DFT results

At the r2SCAN level, TiNi₁₂Al₃ [P4/mmm] shows a volume per atom of 11 Å3/atom.